| compound | space group | functional | unit-cell volume (15 atoms) [Å³] |
|---|---|---|---|
| Ca3SrNb2O9 | P-3m1 | r2SCAN | 225.4 |